Crystal, Symmetry, Theory, Remark, Result
triclinic ErBi₁₅Nb₁₆O₆₄, "P1, #1", r²SCAN, 4f moments left out, magnetic moment 0.00 μB per formula unit
orthorhombic TaMn₄Cr, "Amm2, #38", GGA-PBEsol, another spin order may be lower, total magnetic moment 2.76 μB per formula unit
orthorhombic Lu₆VSb₂, "Cmcm, #63", r²SCAN, -, magnetic moment 0.28 μB per formula unit
ReIr, Pmma, GGA-PBE, -, magnetic moment 0.00 μB per formula unit
hexagonal AlAs₂O₆, "P6₃, #173", r²SCAN, -, magnetic moment per formula unit 0.00 μB
tetragonal Ti₂MnCoIr₂Al₂, "P4̄m2, #115", r²SCAN, -, magnetic moment 1.72 μB/formula unit
tetragonal CaAl₆, "P4₂/mnm, #136", GGA-PBEsol, -, total moment μ_tot 0.00 μB per formula unit
Hf3B8, Fmmm, r²SCAN, -, total magnetic moment 0.00 μB per formula unit
hexagonal Cr₄Al₂SiC, "P6̄m2, #187", BEEF-vdW, another spin order may be lower, magnetic moment per formula unit 2.21 μB
Na2Sn2Se3, Cc, rev-vdW-DF2, -, magnetic moment 0.00 μB per formula unit
SrMoSiO6, P1, r²SCAN, -, magnetic moment per formula unit 0.00 μB
monoclinic ScFePt₂, "C2/m, #12", r2SCAN+rVV10, another spin order may be lower, magnetic moment per formula unit 2.82 μB
hexagonal Ta₉Re₄Co, "P6₃/mmc, #194", GGA-PBE, -, net magnetic moment per f.u. 0.00 Bohr magnetons
LaAu4Zn6, P-6m2, r²SCAN, -, net moment 0.00 μB/formula unit
full-Heusler Co₂VGa, -, LDA, -, total spin moment per formula unit 1.94 μB
rock-salt neptunium monotelluride, -, r²SCAN, other calculations of this phase find no net moment, magnetic moment 4.55 μB per formula unit
LaCu3Ni4O12, Im-3, r2SCAN+U, -, magnetic moment 4.0 μB per formula unit
rhombohedral Rb₂MoWCl₁₂, "R3̄m, #166", r²SCAN, another spin order may be lower, net moment 2.00 μB/formula unit
iron cobaltite spinel, -, r²SCAN, -, total magnetic moment 0.00 μB/formula unit
trigonal TiV₆Mo₅, "P3m1, #156", r²SCAN, the magnetic order is undecided, total magnetic moment per formula unit 1.93 μB
triclinic Fr₂CuCr₄O₁₄·2H₂O, "P1̄, #2", r2SCAN+U, -, total magnetic moment 1.00 μB/formula unit
hexagonal WVSe₄, "P6̄m2, #187", LDA, -, magnetic moment per formula unit 0.72 μB
hexagonal Zr₅ZnSn₃, "P6₃/mcm, #193", r²SCAN, -, magnetic moment per formula unit 0.00 μB
monoclinic tungsten tetrachloride, "C2/m, #12", optB88-vdW, -, magnetic moment per formula unit 0.00 μB
orthorhombic Ca₃Fe(SO₄)₄, "Pmm2, #25", r²SCAN, the magnetic order is undecided, net moment per formula unit 4.00 μB
Nd4CuTe3, Pm-3m, r²SCAN, 4f moments left out; the magnetic order is undecided, net magnetic moment per f.u. 1.13 Bohr magnetons
monoclinic Ba₂CaAg₂CuF₁₄, "C2/c, #15", r²SCAN, -, magnetic moment per formula unit 0.00 μB
orthorhombic TlSr₂NiO₅, "Ima2, #46", r2SCAN+U, -, total magnetic moment 0.00 μB per formula unit
orthorhombic ScCrO₄, "Cmcm, #63", HSE, another spin order may be lower, total magnetic moment 1.00 μB per formula unit
cubic iron digermanide, "Fm3̄m, #225", r²SCAN, -, magnetic moment 0.00 μB/formula unit
tetragonal Ba₃Y₂O₅Se, "P4/mmm, #123", r²SCAN, -, net magnetic moment per f.u. 0.00 Bohr magnetons
hexagonal RbAuTe, "P6₃/mmc, #194", r²SCAN, -, total moment μ_tot 0.00 μB per formula unit